DFT results

- ErNiB4 (I4/mmm): r2SCAN distance to the convex hull 0.0 meV per atom, density of states at the Fermi level 0.27 per eV per atom, Sommerfeld constant without mass enhancement 3.84 mJ/(mol K²), ρ 7.59 g/cm³
- Fe2V2O7 (C2/m): r²SCAN+U C_V,m at 50 K 38 J/(mol K), C_V,m at 100 K 96 J/(mol K), C_V,m at 200 K 169 J/(mol K), C_V,m at 298 K 208 J/(mol K), C_V,m at 600 K 252 J/(mol K), C_V,m at 1000 K 265 J/(mol K)
- cubic perovskite BaRuO3 (Pm-3m): r2SCAN vibrational entropy S_vib at T = 50 K 7.0 J/(mol K), vibrational entropy S_vib at T = 100 K 29.5 J/(mol K), vibrational entropy S_vib at T = 200 K 78.5 J/(mol K), vibrational entropy S_vib at T = 298 K 117.5 J/(mol K), vibrational entropy S_vib at T = 600 K 196.5 J/(mol K), vibrational entropy S_vib at T = 1000 K 258.5 J/(mol K)
- InBi3 (C222): r²SCAN+rVV10 distance to the convex hull 68 meV per atom, cohesive energy E_c 2.52 eV atom⁻¹, density of states at the Fermi level 0.47 per eV per atom, Sommerfeld constant without mass enhancement 4.40 mJ/(mol K²), ρ 9.87 g/cm³, ΔE_f with SOC 0.047 eV atom⁻¹